First-principles data

Rb₂ClF (P4/mmm) | PBEsol+D3 (remark: doubtful: the cell and its end members may not have kept one structure) | mixing energy relative to RbCl and RbF in the Fm3̄m structure: 111.7 meV per atom